DFT results

We ran a constant relaxation time in r2SCAN with spin-orbit coupling on MgZrNi2Bi2 (I-42d) (temperature: 300) and found that its Seebeck coefficient α (no doping, 300 K) is 129 uV/K.